Simulation summary

formula, symmetry, functional, result
PuNaBr6, R-3, r²SCAN+U, formation energy relative to the convex hull 103 meV atom⁻¹; calculated density 4.57 g cm⁻³
PbK, I4_1/acd, r2SCAN meta-GGA, formation energy relative to the convex hull 0.0 meV atom⁻¹; atomization energy per atom 2.20 eV atom⁻¹; calculated density 5.10 g cm⁻³; formation enthalpy with spin-orbit coupling -0.391 eV atom⁻¹
C16H8F4N2S2, P21/c, r²SCAN+rVV10, formation energy relative to the convex hull 362 meV atom⁻¹; atomization energy per atom 5.22 eV atom⁻¹; calculated density 1.73 g cm⁻³
Ba2Cu3ScO6, P4/mmm, r²SCAN+U, formation energy relative to the convex hull 64 meV atom⁻¹; calculated density 5.90 g cm⁻³
Rb2Cu3Br8, P-1, r²SCAN+rVV10, formation energy relative to the convex hull 34 meV atom⁻¹; atomization energy per atom 2.88 eV atom⁻¹; calculated density 4.30 g cm⁻³
YIr2O6, P-31m, r2SCAN meta-GGA, formation energy relative to the convex hull 70 meV atom⁻¹; atomization energy per atom 5.59 eV atom⁻¹; calculated density 8.43 g cm⁻³; formation enthalpy with spin-orbit coupling -1.690 eV atom⁻¹
KCm2NbO6, C2/m, r2SCAN meta-GGA, formation energy relative to the convex hull 0.0 meV atom⁻¹; atomization energy per atom 6.35 eV atom⁻¹; calculated density 8.03 g cm⁻³; M_tot 0.00 μB per formula unit; formation enthalpy with spin-orbit coupling -3.148 eV atom⁻¹
ordered Hg0.5Cd0.5Se0.5S0.5, R3m, r²SCAN+rVV10, formation energy relative to the convex hull 37 meV atom⁻¹; atomization energy per atom 2.45 eV atom⁻¹; calculated density 6.53 g cm⁻³; formation enthalpy with spin-orbit coupling -0.490 eV atom⁻¹